HgVAsO₆ (P312) / r²SCAN / arsenic 4p occupation number per atom: 1.1 / band center ε_4p − E_VBM of occupied As states: -5.84 eV / oxygen 2p occupation number per atom: 4.9 / band center ε_2p − E_VBM of occupied O states: -3.10 eV
ScZr₃Fe (Pnma) / r²SCAN / scandium 3d occupation number per atom: 1.8 / occupied Sc 3d band center relative to the Fermi level: -1.25 eV / zirconium 4d occupation number per atom: 3.1 / occupied Zr 4d band center relative to the Fermi level: -1.54 eV / iron 3d occupation number per atom: 6.9 / occupied Fe 3d band center relative to the Fermi level: -1.84 eV
Ba₃Au₂Zn (Pnma) / r²SCAN / barium 5p occupation number per atom: 6.0 / occupied Ba 5p band center relative to the Fermi level: -14.39 eV / gold 5d occupation number per atom: 9.8 / occupied Au 5d band center relative to the Fermi level: -4.62 eV / zinc 3d occupation number per atom: 10 / occupied Zn 3d band center relative to the Fermi level: -7.55 eV
NiPt₂Sn₄ (R3̄m) / r²SCAN / nickel 3d occupation number per atom: 8.9 / occupied Ni 3d band center relative to the Fermi level: -1.79 eV / platinum 5d occupation number per atom: 9.0 / occupied Pt 5d band center relative to the Fermi level: -3.98 eV / tin 5s occupation number per atom: 1.5 / occupied Sn 5s band center relative to the Fermi level: -7.60 eV
Na3AmV2O8 (P21/c) / r²SCAN / oxygen 2p occupation number per atom: 4.9 / band center ε_2p − E_VBM of occupied O states: -3.87 eV
CaLaAgSe₃ (P2₁/m) / r²SCAN+rVV10 / silver 4d occupation number per atom: 9.8 / band center ε_4d − E_VBM of occupied Ag states: -4.01 eV / lanthanum 5d occupation number per atom: 1.9 / lanthanum 4f occupation number per atom: 0.2 / band center ε_4f − E_VBM of occupied La states: -1.49 eV / selenium 4p occupation number per atom: 4.9